DFT results

formula & system & functional & remark & result \\
\hline
a-SiO2 & Mn incorporated on the Si site & HSE06 & this method missed its lab check; a learned potential made the glass; HSE06 spreads holes too much in silica; often inside a band & standard deviation over sites of the vertical charge transition level above the VBM, charge 0 to +1 0.20 eV; standard deviation over sites of the vertical charge transition level above the VBM, charge -1 to -2 0.19 eV \\
a-LaAlO3 & Co incorporated on the Al site & HSE06 & this method missed its lab check; a learned potential made the glass & standard deviation over sites of the vertical charge transition level above the VBM, charge +1 to 0 0.36 eV; standard deviation over sites of the vertical charge transition level above the VBM, charge 0 to -1 0.13 eV; standard deviation over sites of the vertical charge transition level above the VBM, charge -1 to 0 0.24 eV; standard deviation over sites of the vertical charge transition level above the VBM, charge -2 to -1 0.31 eV \\